First-principles data

BaCdAs2O7 in #2 was studied in r²SCAN, where its elastic tensor component C24 equals 7.0 GPa, its elastic tensor component C25 equals 0.5 GPa, its elastic tensor component C26 equals -4.0 GPa, its elastic tensor component C34 equals 6.8 GPa, its elastic tensor component C35 equals -7.8 GPa and its elastic tensor component C36 equals -2.2 GPa.

Within r²SCAN, KCu4Se3 in P4/mmm is found to have an unscreened Drude plasma frequency ħω_p of 2.27 eV, a minimum unscreened plasma energy over polarizations of 1.24 eV, a lowest-energy plasmon of 1.10 eV, a spectral width of the transmission window above the plasmon of 0.34 eV, a total solar absorptance of an opaque surface of 72 % and a luminous transmittance T_lum for a 10 nm thin film of 72 %.